| Compound | Space group | Functional | Remark | Result |
|---|---|---|---|---|
| AcPtAl | Pnma | r²SCAN | - | magnetic moment per formula unit 0.00 μB |
| RuCo2Cu | I-4m2 | rMS-RPBEl | another spin order may be lower | total magnetic moment 5.30 μB per formula unit |
| spinel CuRh2S4 | - | OFR2 | - | magnetic moment 0.00 μB per formula unit |
| RaThN2 | R-3m | r²SCAN | - | magnetic moment per formula unit 0.00 μB |
| BaGe2P2 | P4_2mc | r²SCAN | - | magnetic moment per formula unit 0.00 μB |
| Cs2NaAmF6 | Fm-3m | r²SCAN | - | net magnetic moment 6.0 μB/formula unit |
| MgNi2 | Fd-3m | r²SCAN | the magnetic order is undecided | net magnetic moment 0.58 μB/formula unit |
| CoPt4Ni3 | I4/mmm | optPBE-vdW | - | magnetic moment 5.28 μB per formula unit |
| Mn2STe | R3m | PBE | another spin order may be lower | total magnetic moment 9.66 μB per formula unit |
| Hf5Co4Pd | P4/mmm | PBEsol+SOC | other calculations of this phase find no net moment | magnetic moment per formula unit 2.38 μB |
| Tm2S3 | Pnma | r2SCANh | 4f moments left out | net moment per formula unit 0.00 μB |
| NiRu4Ir7 | P-1 | r²SCAN | - | net moment per formula unit 0.00 μB |
| SnVGe2 | P-4m2 | LDA | another spin order may be lower | total magnetic moment 0.77 μB/formula unit |
| Fe6Pt3PdNi2 | P4/mmm | PBEsol | another spin order may be lower | magnetic moment 19.32 μB/formula unit |
| Co3NiCu2Sn2 | Fmmm | PBEsol | another spin order may be lower | net magnetic moment 1.26 μB/formula unit |
| full-Heusler MnCo2Ge | - | HSE06 | - | total magnetic moment 5.53 μB/formula unit |
| Ge2VSbTe5 | P3m1 | HSE06 | another spin order may be lower | net moment m per formula unit 2.00 Bohr magnetons |
| orthorhombic MnNiGe | Pnma | HSE06 | - | magnetic moment 3.57 μB per formula unit |
| Eu2Ni3 | P-3m1 | PBEsol+SOC | another spin order may be lower | total spin moment per formula unit 13.80 μB |
| CaIn2S4 | Fddd | r2SCAN+rVV10 | - | total spin moment 0.00 μB/formula unit |
| CaCN2 | R-3m | HSE06 | - | total spin moment 0.00 μB per formula unit |
| Ag2TeBr6 | C2/m | r2SCAN+rVV10 | - | magnetic moment 0.00 μB/formula unit |
| Cu4Pb3Ge | I4/mmm | r²SCAN | - | total magnetic moment 0.00 μB/formula unit |
| CaLa2SnO6 | P2_1/c | PBE | - | total spin moment 0.00 μB/formula unit |